Calculated properties

When Mg<sub>9</sub>Sr<sub>8</sub>Na<sub>7</sub> [R-3m] is calculated with r²SCAN, quasi-harmonic to first order, the direction-averaged linear expansion coefficient α<sub>L</sub>(300 K) computed with the r2SCAN functional is 27.2 ppm/K, the Grüneisen γ (300 K, r²SCAN) is 1.21 and the r2SCAN thermal pressure coefficient at room temperature is 1.38 MPa/K.